{"compound": "Rb3S4V", "space_group": "I-43m", "method": "r²SCAN+rVV10", "magnetic moment per formula unit [μB]": 0.00}
{"compound": "6H-Ba4O9Sb2", "method": "r2SCAN meta-GGA", "total magnetic moment [μB per formula unit]": 0.00}
{"compound": "Mn3Zn11", "space_group": "Immm", "method": "DFT (PBEsol)", "remark": "other calculations of this phase find no net moment", "net magnetic moment [μB/formula unit]": 8.11}
{"compound": "Cr8LaO48Te8Y7", "space_group": "P-1", "method": "r²SCAN+U", "magnetic moment [μB/formula unit]": 0.00}
{"compound": "BGe2Li2Ru2", "space_group": "I4/mmm", "method": "r2SCAN meta-GGA", "net moment [μB per formula unit]": 0.00}
{"compound": "MnN4Th2", "space_group": "I4/mmm", "method": "r2SCAN meta-GGA", "magnetic moment per formula unit [μB]": 0.00}
{"compound": "Mn15N16Re", "space_group": "Im-3m", "method": "r2SCAN meta-GGA", "magnetic moment [μB/formula unit]": 2.06}
{"compound": "Mn2O24P6SnTi3", "space_group": "R3", "method": "HSE06 hybrid DFT", "remark": "the magnetic order is undecided", "magnetic moment [μB/formula unit]": 8.00}
{"compound": "B4CO6Ti", "space_group": "F-43m", "method": "r2SCAN meta-GGA", "magnetic moment [μB/formula unit]": 0.00}
{"compound": "Co6Si5Ti", "space_group": "Cmmm", "method": "HSEsol", "remark": "another spin order may be lower", "magnetic moment [μB/formula unit]": 6.0}
{"compound": "CoSn", "space_group": "Pm-3m", "method": "DFT-LDA", "net moment [μB/formula unit]": 0.37}
{"compound": "Ag4Br3Cl5Zn2", "space_group": "P-43m", "method": "r2SCAN meta-GGA", "total magnetic moment per formula unit [μB]": 0.00}
{"compound": "MnIr4Ga", "space_group": "P-3m1", "method": "r2SCAN meta-GGA", "magnetic moment [μB per formula unit]": 0.00}
{"compound": "Co2TlSe2", "space_group": "I4/mmm", "method": "DFT (PBE)", "remark": "other calculations of this phase find no net moment", "total spin moment [μB/formula unit]": 1.76}
{"compound": "ErPt2", "space_group": "Fd-3m", "method": "DFT (PBE)", "remark": "4f moments left out", "total spin moment [μB/formula unit]": 0.00}
{"compound": "molybdenum pentafluoride", "space_group": "C2/m", "method": "HSE06+D3(BJ)", "remark": "other calculations of this phase find no net moment", "net moment per formula unit [μB]": 1.00}